DFT results

| Crystal | Space group | Theory | Remark | Result |
|---|---|---|---|---|
| Br3 Cl1 Cs1 Ge1 Rb1 | I4mm, #107 | DFT-r2SCAN | - | unit cell volume (Z = 2) 520.4 Å³ |
| Fe6 Ge1 Zn1 | P4/mmm, #123 | PET-OMat-S (machine-learned potential) | - | unit cell volume (8 atoms) 97.06 Å³ |
| Fe1 O8 Rb1 S2 | C2/m, #12 | r2SCAN+U | - | unit cell volume 349.0 Å³; number of atoms in the cell 24 |
| Sb4 V5 | I4/m, #87 | DFT-r2SCAN | - | unit cell volume (18 atoms) 369.0 Å³ |
| C₆H₈O₂ | C2/c, #15 | r2SCAN+D3(BJ) | doubtful: two programs disagree under rVV10 | unit cell volume 1120 Å³; number of formula units Z 8 |
| Y2Ir2In | Immm | PET-OMat-S (machine-learned potential) | - | unit cell volume (10 atoms) 217.3 Å³ |
| La2 Ni3 Rh1 | R3̄m, #166 | DFT-r2SCAN | - | unit cell volume (hexagonal axes) 302.8 Å³; number of atoms in the cell 18; volume per atom 16.82 Å³ |
| Ge1 Nb1 Ti1 | P6̄2m, #189 | DFT-PBEsol | - | unit cell volume (Z = 3) 144.7 Å³ |
| Ag4 Mg1 Ni4 | I4/mmm, #139 | BEEF-vdW | - | unit cell volume (18 atoms) 270.3 Å³ |
| Ag1 O5 Rh1 Sr2 | Cmcm, #63 | DFT-r2SCAN | - | unit cell volume 472.3 Å³; number of atoms in the cell 36 |
| Al8 As7 P1 | Pm, #6 | DFT-PBE | - | unit cell volume 371.0 Å³; number of formula units Z 1; volume per atom 23.19 Å³ |
| HfTa5N6 | P-6m2 | DFT-r2SCAN | - | unit cell volume (Z = 1) 129.2 Å³ |
| ε-Ag3Sn | Pmmn | PET-OMAD-S (machine-learned potential) | - | unit cell volume (8 atoms) 144.8 Å³; volume per atom 18.10 Å³ |
| B2 AuZn | Pm3̄m, #221 | PET-OMat-S (machine-learned potential) | - | unit cell volume (2 atoms) 32.33 Å³ |
| Br2 Cd1 Cl2 K1 Rb1 | Cmcm, #63 | DFT-HSE06 | - | unit cell volume (Z = 4) 933.1 Å³; volume per atom 33.32 Å³ |
| Au5Ni3Sn8 | P-3m1 | DFT-PBE | - | unit cell volume (Z = 1) 342.7 Å³ |